r²SCAN+U predicts that MgV₄O₈ (C2) has a calculated least direct gap of 0.80 eV.
HSE06 gives KNiRuCl₆ (P312) a sizes of the largest moments within atomic spheres (Ni) of 1.69 μB and a sizes of the largest moments within atomic spheres (Ru) of 0.74 μB.
r2SCAN gives NaMnP (P4/nmm) (T/K = 600) a cubic forces at classical thermal displacements percent of harmonic of 27, a four phonon percent of heat carrying phonons scattering of 14 and a tunnelling percent of conductivity of 6.
r²SCAN+rVV10 predicts that Ag2HgGeTe2S2 (C2) has a mean electron effective mass of 0.12 electron masses.
r2SCAN gives CaPd₆As₄ (P6̄m2) a bulk modulus of 132 GPa.
PBEsol predicts that the (101) Zr₅GaSn₂ surface (I4/mcm) (12.2-Å-thick slab) has a surface energy of 1.77 J/m².
r2SCAN predicts that Zr₄Zn (I4/m) has a reflectance (450 nm) of 58 %, a reflectance (550 nm) of 62 %, a reflectance (633 nm) of 60 % and a reflectance (650 nm) of 60 %.
PET-OMat-S+D3(BJ) (machine-learned potential) gives ordered Sc₀.₅In₀.₅YN₂ (C2/m) a lowest optical phonon at the zone centre (negative if imaginary) of 113.6 cm⁻¹.
r²SCAN+rVV10 predicts that a film of B1 NaI(100) on cubic RuTe₂(100) has a work of separation of 0.418 J/m², a shortest distance across of 3.04 Å and an interface dipole of -0.917 eV.
r2SCAN gives Fe₃In₂S₂ (R3̄m) a magnetisation of 0.70 T and a spin polarisation at Fermi level of -32 %.
HSE06 predicts that an I-on-Te substitution in LaGaTe₂ (P2₁/m) (Wyckoff position 2e at (0.7, 0.25, 0.42)) has a transition level above valence band (+1/0) of 1.52 eV and a transition level below conduction band (+1/0) of 0.00 eV.
PBE+D3 gives CsSCN (Pnma) a formation energy of -0.49 eV per atom. Experiment gives CsSCN (Pnma) a formation enthalpy of -50 kcal/mol, or -0.542 eV/atom (298 K, thiocyanate).
r²SCAN+rVV10 gives TiGeTe₆ (C2/m) (T/K = 600) a lattice thermal conductivity of 0.85 W/(m K), an isotopically pure lattice thermal conductivity of 0.86 W/(m K), a lattice thermal conductivity in 100 nm grains of 0.72 W/(m K), a lattice thermal diffusivity of 0.62 mm²/s, an isochoric heat capacity of 1.38 MJ/(m³ K) and a heat capacity weighted anharmonic linewidth percent of frequency of 4.8.
r2SCAN predicts that the (011̄5) Ho₂ScOs₇B₂ surface (R3m) has a surface energy of 2.47 J/m².
optPBE-vdW predicts that TiTaNi₂Al₄ (Pmm2) has a formation energy of -0.31 eV per atom.
r2SCAN gives Ba₂Pd₂Al (Fdd2) a states at the Fermi level per eV per atom of its element (Ba 5d) of 0.54, a states at the Fermi level per eV per atom of its element (Pd 4d) of 0.26 and a states at the Fermi level per eV per atom of its element (Al 3p) of 1.16.